Ge2PdRhSr in P4/nmm was studied in DFT-r2SCAN, where its E above hull equals 30 meV atom⁻¹, its atomization energy per atom equals 4.58 eV/atom, its Fermi-level density of states equals 0.35 per eV per atom, its band value of the electronic specific heat coefficient equals 4.20 mJ/(mol K²) and its density equals 7.64 g/cm³.

Within DFT-r2SCAN, Cr4Cu3Se12Ti2 in C2/c is found to have an E above hull of 0.0 meV atom⁻¹, an atomization energy per atom of 3.97 eV/atom, a Fermi-level density of states of 0.24 per eV per atom, a band value of the electronic specific heat coefficient of 12.0 mJ/(mol K²) and a density of 5.61 g/cm³.

Within PET-OMAD-S (machine-learned potential), ordered CaS0.5Te0.5 in R-3m is found to have a lowest zone-center optical phonon frequency (negative if imaginary) of 128.1 cm^-1, an average linear CTE at room temperature of 15.25 ppm/°C, a CTE perpendicular to c at room temperature of 14.78 ppm/°C, a CTE ∥ c at room temperature of 16.20 ppm/°C, an average Grüneisen parameter at room temperature of 1.503 and a heat capacity at constant pressure (300 K) of 48.32 J/(mol K).

Ge2W in Pnma was studied in DFT-r2SCAN, where its V(300 K) equals 15.85 A^3/atom, its density at room temperature equals 11.49 g/cm³, its static bulk modulus B_0 equals 183 GPa, its B(0 K) equals 181 GPa, its B(300 K) equals 177 GPa and its Cp at room temperature equals 70.5 J/(mol K). In the lab, Ge2W (MoSi2 type, I4/mmm) shows a density of 12.1 g/cm³ (X-ray density, Ge-rich limit of homogeneity range, X-ray powder diffraction).

Ba2CuGe4Pt3 in P-4m2 was studied in DFT-r2SCAN, where its E above hull equals 55 meV atom⁻¹, its atomization energy per atom equals 4.74 eV/atom, its Fermi-level density of states equals 0.51 per eV per atom, its band value of the electronic specific heat coefficient equals 11.9 mJ/(mol K²), its density equals 9.74 g/cm³ and its heat of formation with spin-orbit effects included equals -0.677 eV/atom.

Within DFT-r2SCAN, CuGa2Mg3Rh3 in P-62m is found to have an E above hull of 109 meV atom⁻¹, an atomization energy per atom of 3.91 eV/atom, a Fermi-level density of states of 0.30 per eV per atom, a band value of the electronic specific heat coefficient of 6.30 mJ/(mol K²) and a density of 7.43 g/cm³.

Within r²SCAN, harmonic, at constant volume, LiN4Si3 in Cmc21 is found to have a r2SCAN harmonic phonon heat capacity at 298 K of 115.2 J/(mol K).

Within PBEsol+DMFT, B4V3 in C2/m is found to have a linear specific heat coefficient γ of 7.854 mJ/(mol K²).

Within r²SCAN+rVV10, BrI2Ru in Ama2 is found to have an E above hull of 11 meV atom⁻¹, an atomization energy per atom of 2.99 eV/atom, a Fermi-level density of states of 0.45 per eV per atom, a band value of the electronic specific heat coefficient of 4.28 mJ/(mol K²), a density of 5.82 g/cm³ and a heat of formation with spin-orbit effects included of -0.213 eV/atom.

a-Al2O3-BaO-SiO2-SrO (molar ratio 37:34.2:21.9:6.8) was studied in r²SCAN+rVV10 (remark: a learned potential made the glass), where its phonon entropy at room temperature equals 2.25 k_B per atom and its zero-point energy per atom equals 81.3 meV atom⁻¹.

Within r²SCAN+rVV10, Ce3K3PbS8 in R-3m is found to have an E above hull of 59 meV atom⁻¹, an atomization energy per atom of 4.68 eV/atom, a Fermi-level density of states of 0.97 per eV per atom, a band value of the electronic specific heat coefficient of 34.4 mJ/(mol K²), a density of 3.88 g/cm³ and a heat of formation with spin-orbit effects included of -1.767 eV/atom.

Ga13Ta5 in Cmmm was studied in DFT-r2SCAN, where its E above hull equals 0.0 meV atom⁻¹, its atomization energy per atom equals 4.49 eV/atom, its Fermi-level density of states equals 0.26 per eV per atom, its band value of the electronic specific heat coefficient equals 11.2 mJ/(mol K²), its density equals 10.62 g/cm³ and its heat of formation with spin-orbit effects included equals -0.230 eV/atom.